Crystal & Symmetry & System & Method & Remark & Result & measured \\
\hline
PS & #164 & - & r2SCAN0 & - & calculated smallest direct gap 1.146 eV & - \\
Ca3P2 & Ia-3 & - & r2SCAN+rVV10 & - & Ca-projected ⟨ω$_{ph}$⟩ 177 1/cm; P-projected ⟨ω$_{ph}$⟩ 223 1/cm & - \\
TiTeF$_8$ & #121 & - & r2SCAN+rVV10 & - & formation energy from the elements -2.7 eV/atom & - \\
Fm-3m NaCl(100) on P63/mmc CaIn2P2(10-12) & - & - & r2SCAN+rVV10 with HSE06 band edges & - & band offset VBM(NaCl) − VBM(CaIn$_2$P$_2$) -4.42 eV; band offset CBM(NaCl) − CBM(CaIn$_2$P$_2$) 1.12 eV & - \\
TaMg$_5$O$_6$ & #12 & - & r²SCAN & doubtful: a missing or small moment may come from starting with too little spin, or none; without LO-TO splitting & highest phonon wavenumber at q = 0 (without LO–TO splitting) 577 1/cm & - \\
Ba2Ga6O11 & Pnnm & - & r²SCAN & - & energy above the ground-state hull 0.0 meV/atom; cohesive energy 5.12 eV/atom; crystal density 5.59 g/cc & - \\
Sn3Sb4 & R-3m & - & r2SCAN+rVV10 & - & crystal density 6.87 g/cc; formation energy with respect to competing phases 16 meV/atom; cohesive energy 3.08 eV/atom; electronic DOS g(E$_F$) 0.35 per eV per atom & - \\
IrRu$_3$O$_8$ & #71 & - & r2SCAN, with independent particles & - & extinction coefficient k of the film at 365 nm 1.17; n$_{film}$(365 nm) 2.64 & - \\
chalcopyrite GaAgS$_2$ & #122 & (211) face & r²SCAN & - & surface formation energy 0.6 J/m2 & - \\
AlPO$_4$ & #74 & - & r²SCAN & - & shear modulus of elasticity 96 GPa; modulus of elasticity in tension 245 GPa & AlPO4 (α-quartz type, P3121): shear modulus = 33.02 GPa (298 K, Hill average from single-crystal constants, ultrasonic pulse) \\
TaLaON$_2$ & #14 & - & r²SCAN & - & calculated VBM–CBM gap 1.2 eV & TaLaON2 (phase not stated): optical gap = 2.0 eV (powder, diffuse reflectance onset) \\
IrCoKS$_3$ & #11 & - & r²SCAN & - & VB1–VB2 splitting in the spin channel of the VBM 0.10 eV & - \\
cubic Sc$_2$O$_3$ & - & magnesium–aluminum complex (Mg$_{Sc}$–Al$_{Sc}$) & r²SCAN & the host may rearrange around Al_Sc–Mg_Sc(+1) & donor level (1+/0) above E$_v$ -0.03 eV & - \\
K$_4$B$_{10}$O$_{19}$H$_4$ & #15 & hole trapped by its own lattice distortion & r²SCAN & - & polaron binding energy 1.44 eV; level energy relative to the VBM (E − E$_{VBM}$) 3.65 eV; energy cost of the lattice distortion 2.21 eV & - \\
MnLi$_2$Br$_5$ & #8 & - & r2SCAN+U+rVV10 & - & energy above the ground-state hull 76 meV/atom; crystal density 3.67 g/cc & - \\
Li$_2$SiSeS$_2$ & #9 & - & GGA-PBEsol & - & arithmetic mean of the Voigt and Reuss shear moduli 14.78 GPa; isotropic Young's modulus in the Voigt–Reuss–Hill (VRH) scheme 38.83 GPa; maximum phonon frequency at Γ (simulation cell) 577.7 1/cm; energy relative to the composition-weighted average of Li$_2$SiSe$_3$ and Li$_2$SiS$_3$ in their Cc forms -8.788 meV/atom; polycrystalline Poisson's ratio ν (Hill average) 0.314; longitudinal wave velocity of the polycrystalline aggregate 4.652 km s⁻¹ & - \\